DFT results

compound  symmetry  method  distance to the convex hull [meV atom⁻¹]  atomisation energy per atom [eV/atom]  crystal density [g/cc]  heat of formation with spin-orbit effects included [eV/atom]
ordered LiI0.25Br0.25Cl0.5  Pmn2_1, no. 31  r2SCAN+rVV10  24  3.32  2.66  -1.809